[SevenNet-l3i5 (machine-learned potential)] Ru2SnPb3 (Fmm2): unit cell volume (24 atoms) = 530.9 Å³
[rVV10] TiSn2S2Se4 (P-3m1): unit cell volume = 222.0 Å³, number of formula units Z = 1, volume per atom = 24.66 Å³
[rev-vdW-DF2] zinc-blende SiGe (F-43m): unit cell volume = 176.2 Å³, number of formula units Z = 4
[r2SCAN] CoRhMo2 (P4/mmm): unit cell volume = 54.37 Å³, number of atoms in the cell = 4